compound; symmetry; system; functional; remark; result
trigonal KLiOsBr6; P-31c; -; r2SCAN+rVV10; -; average electron effective mass 8.40 m_0
trigonal KTlRuBr6; P-31c; -; r2SCAN+rVV10; -; "centroid of the occupied Ru 4d PDOS (E_VBM = 0) -1.74 eV; n(Br 4p) per atom summed over filled states 5.3; centroid of the occupied Br 4p PDOS (E_VBM = 0) -2.85 eV"
Rb2UF8; Imm2; -; r²SCAN; -; "distance to the convex hull 0.0 meV/atom; atomization energy per atom 4.68 eV/atom; volumetric mass density 4.72 g/cc; formation enthalpy with spin-orbit coupling -3.436 eV/atom"
cinnabar-type HgSe; P3221; -; r2SCAN+SOC; The undoped crystal's own electrons and holes change the coefficient by 10 μV/K or more up to 10¹⁸ per cm³ at 900 K, and the second set's often at heavier doping and lower temperature too. Those values hang on the gap, and on giving electrons and holes the same relaxation time. r2SCAN usually makes a gap too narrow. HSE06 gives these bands a gap of 1.40 eV; "undoped thermopower at 600 K with ∇T along a -276 μV K⁻¹; undoped thermopower at 900 K with ∇T along a -219 μV K⁻¹; thermoelectric power of the undoped crystal parallel to the c axis at 600 K -788 μV K⁻¹; thermoelectric power of the undoped crystal parallel to the c axis at 900 K -541 μV K⁻¹"
BaCaAu2As2; P-3m1; neutral Ba interstitial, 24-atom cell, from the pure elements; rev-vdW-DF2; doubtful: it includes the strain energy of another functional's geometry; defect formation energy 2.48 eV
orthorhombic AgTaTeO6; Imma; -; r²SCAN; -; volume 15.1 Å^3/atom
rhombohedral AgHIBr; R3m; -; r2SCAN+rVV10 shifted to the HSE06 gap; -; "E_onset (direct absorption, α = 1/μm) 3.15 eV; theoretical absorption onset energy minus bandgap 0.13 eV; E_onset (direct absorption, α = 10/μm) 4.63 eV; direct-transition absorption coefficient α(589 nm) 0.00 per μm; ideal solar cell efficiency for a 0.5 μm thick absorber with direct absorption only 3.0 %"
triclinic CaWON2; P1; -; r2SCAN+SOC; The undoped crystal's own electrons and holes change the coefficient by 10 μV/K or more up to 10¹⁸ per cm³ at 900 K, and the second set's often at heavier doping and lower temperature too. Those values hang on the gap, and on giving electrons and holes the same relaxation time. r2SCAN usually makes a gap too narrow. HSE06 gives these bands a gap of 1.62 eV; "Seebeck coefficient along the most conductive principal axis at 600 K without doping -195 μV K⁻¹; Seebeck coefficient along the most conductive principal axis at 900 K without doping -196 μV K⁻¹; S (undoped, second-best conducting axis, 600 K) -678 μV K⁻¹; S (undoped, second-best conducting axis, 900 K) -405 μV K⁻¹; undoped Seebeck coefficient along the third-best conducting direction at 600 K 892 μV K⁻¹; undoped Seebeck coefficient along the third-best conducting direction at 900 K 645 μV K⁻¹"